cubic BaTe (100)/tetragonal BaS3 (100), lattice match 2 | r2SCAN+rVV10 | work of separation: 0.424 J/m² | shortest distance across: 3.08 Å | interface dipole: -0.531 eV
Cu2ZnSnSe4 (space group I-42m) | r2SCAN | quadrupole coupling size (Zn): 0.170 MHz | highest NQR line (Zn): 0.051 MHz | field gradient Vzz (Sn): 1.22 ×10²¹ V/m² | field gradient's asymmetry (Sn): 0.00 | field gradient Vzz (Se): 24.8 ×10²¹ V/m² | field gradient's asymmetry (Se): 0.41
hexagonal PdBaO3 (space group P63cm) | r2SCAN | static dielectric constant: 14.3
orthorhombic Mo5Nb6Ge(001) slab (space group Immm), 13.5 Å thin film | r2SCAN+SOC | work function: 4.73 eV
orthorhombic Fr2GeP2 (space group Ibam) | r2SCAN+rVV10 | mean Bader charge (Fr): 0.75 e | mean Bader charge (Ge): 0.65 e | mean Bader charge (P): -1.07 e
amorphous Hf85Lu9Sr6 oxide | r2SCAN+rVV10 (remark: a learned potential made the glass) | electronic dielectric constant: 4.23 | static dielectric constant: 19.4
orthorhombic CuIr2La3(001) slab (space group Pnma) | r2SCAN | work function: 2.88 eV
BiAlO3 (space group Pmc21), electrons | r2SCAN + spin-orbit coupling | Seebeck coefficient at 900 K (doping 1e+18 per cm³): -587 μV/K | Seebeck coefficient at 900 K (doping 1e+19 per cm³): -390 μV/K | Seebeck coefficient at 900 K (doping 1e+20 per cm³): -200 μV/K | Seebeck coefficient at 900 K (doping 1e+21 per cm³): -66 μV/K
Ca2CuAu (space group P21/m) | r2SCAN | unscreened plasma energy of free electrons: 4.55 eV | least unscreened plasma energy over polarisations: 3.74 eV | lowest plasmon: 8.48 eV | plasmonic quality −ε1/ε2 at 633 nm: 0.45 | sunlight absorbed by an opaque piece: 36 % | daylight through a 10 nm film: 38 %
tetragonal InCuAg2Se4 (space group I-42m) | r2SCAN | plasma frequency: 2.19 eV | rms Fermi velocity: 2.76 ×10⁵ m/s | resistivity times mean free path: 31.8 ×10⁻¹⁶ Ω m² | lowest plasma frequency: 0.80 eV | highest plasma frequency: 2.63 eV | resistivity times mean free path along best axis: 22.4 ×10⁻¹⁶ Ω m²
MgScO(BO3) (space group Pnma), holes | r2SCAN + spin-orbit coupling | highest power factor over relaxation time (300 K): 10 ×10¹⁰ W/(m K² s) | highest power factor over relaxation time (600 K): 14 ×10¹⁰ W/(m K² s) | highest power factor over relaxation time (900 K): 14 ×10¹⁰ W/(m K² s)
tetragonal BiAlPd2Hf2 (space group I-42d) | r2SCAN + spin-orbit coupling (remark: The undoped crystal's own electrons and holes change the coefficient by 10 μV/K or more up to 10¹⁹ per cm³ at 600 K and up to 10²⁰ at 900 K, and the second set's often at heavier doping and lower temperature too. Those values, of which some even have their sign reversed, hang on the gap, and on giving electrons and holes the same relaxation time. HSE06 gives these bands a gap of 0.56 eV) | undoped Seebeck coefficient (300 K): -174 μV/K | undoped Seebeck coefficient (600 K): -103 μV/K | undoped Seebeck coefficient (900 K): -94 μV/K
monoclinic RhBi2CaO6 (space group P21/c) | r2SCAN | magnetisation: 0.085 T | spin polarisation at Fermi level: -96 %
Ti12TaSn3 (space group Pmmm), 119Sn Mössbauer spectrum | r2SCAN | mean isomer shift against CaSnO3 or SnO2: 1.52 mm/s
tetragonal ZrSc3 (space group P4/mmm) | PBEsol | bulk modulus: 63 GPa
orthorhombic SnZn2Hf2 (space group Cmmm) | r2SCAN | shear modulus: 66.0 GPa | Young's modulus: 167 GPa | Poisson ratio: 0.27 | density: 11 g/cm³ | hydrostatic bulk modulus: 120 GPa | universal anisotropy index: 0.38
K2CeInBr8 (space group P2/m) | r2SCAN+U | electron density of states mass: 1.3 m_e | effective density of conduction states at 300 K: 3.9e+19 per cm³ | distance to the next conduction band of its spin: 0.20 eV | distance to the conduction bottom of the other spin: 0.04 eV | hole density of states mass: 19 m_e | effective density of valence states at 300 K: 2.1e+21 per cm³
FeCoSi (space group P-62m) | r2SCAN | shear modulus: 101 GPa | Poisson ratio: 0.29 | density: 6.96 g/cm³ | hydrostatic bulk modulus: 204 GPa | universal anisotropy index: 0.57
orthorhombic Zn3Rh4Mn (space group Pmmm) | r2SCAN | unscreened plasma energy of free electrons: 4.93 eV | least unscreened plasma energy over polarisations: 4.06 eV | lowest plasmon: 18.76 eV | plasmonic quality −ε1/ε2 at 633 nm: 0.10 | sunlight absorbed by an opaque piece: 37 % | daylight through a 10 nm film: 26 %
triclinic OsSb2O6(121) slab (space group P-1) | r2SCAN (remark: may be polar) | surface energy: 0.83 J/m²
orthorhombic Zn6Ag5Sc (space group Immm) | r2SCAN | bulk modulus: 97 GPa
rhombohedral BiSb2As (space group R3m) | r2SCAN+rVV10 | absorption of a small sphere in water (400 to 700 nm): 7.1 μm²/μm³ | absorption of a small sphere in water (700 to 1350 nm): 2.8 μm²/μm³
PdZnIn4 (space group P4/mmm) | r2SCAN | shear modulus: 27.0 GPa | Young's modulus: 71.3 GPa | Poisson ratio: 0.32 | density: 7.82 g/cm³ | hydrostatic bulk modulus: 65.9 GPa | universal anisotropy index: 0.09
monoclinic SrFeTe2O6 (space group C2/c) | r2SCAN+U | hole mass (at 13° from the normal to the ab plane): 24 m_e | hole mass (at 13° from a): 36 m_e